DFT results

compound & space group & case & theory & remark & association energy (> 0 is attractive) for W_Hf^{••} + V_Hf′ ⇌ (W_Hf-V_Hf)^{•} [eV] \\
\hline
monoclinic HfO2 & P2_1/c & complex of a tungsten-for-hafnium substitution and a hafnium monovacancy & DFT-r2SCAN & the host may rearrange around W_Hf–v_Hf(+1); W_Hf–v_Hf can rearrange into a lower defect; the host may rearrange around v_Hf(-1) & 0.91 \\